Calculated properties

When Co3Pd2 (space group R-3m) (no spin) is calculated with DFT-PBEsol, the lattice parameter a is 2.590 angstrom, the lattice constant c is 30.86 angstrom, the mass per unit volume is 10.82 g/cm^3 and the mean nearest-neighbour distance is 2.488 angstrom.